LaCuSe$_{2}$ (space group P2$_{1}$/c, monoclinic)
functional: HSE06 with spin–orbit coupling
ratio of electrical conductivity to relaxation time at 900 K without doping: 0.00013 ×10¹⁸ per Ω m s

Hg$_{2}$ZnS$_{3}$ (space group P3m1, trigonal)
functional: HSE06 with spin–orbit coupling
undoped electrical conductivity over relaxation time along the a axis at 600 K: 0.00049 ×10¹⁸ per Ω m s
undoped electrical conductivity over relaxation time along the a axis at 900 K: 0.019 ×10¹⁸ per Ω m s
undoped electrical conductivity over relaxation time along the c axis at 600 K: 0.00043 ×10¹⁸ per Ω m s
undoped electrical conductivity over relaxation time along the c axis at 900 K: 0.017 ×10¹⁸ per Ω m s

Ag$_{2}$GeSe$_{2}$S (space group Cmc2$_{1}$, orthorhombic)
functional: HSE06 with spin–orbit coupling
undoped electrical conductivity over relaxation time along the a axis at 600 K: 0.00014 ×10¹⁸ per Ω m s
undoped electrical conductivity over relaxation time along the a axis at 900 K: 0.0072 ×10¹⁸ per Ω m s
b-axis electrical conductivity per relaxation time σ/τ of the undoped material at 600 K: 0.00013 ×10¹⁸ per Ω m s
b-axis electrical conductivity per relaxation time σ/τ of the undoped material at 900 K: 0.0069 ×10¹⁸ per Ω m s
undoped electrical conductivity over relaxation time along the c axis at 600 K: 0.00020 ×10¹⁸ per Ω m s
undoped electrical conductivity over relaxation time along the c axis at 900 K: 0.011 ×10¹⁸ per Ω m s

Ag$_{2}$Sc$_{2}$HfS$_{6}$ (space group P$\bar{3}$1m, trigonal)
functional: HSE06 with spin–orbit coupling
ratio of electrical conductivity to relaxation time at 900 K without doping: 0.00017 ×10¹⁸ per Ω m s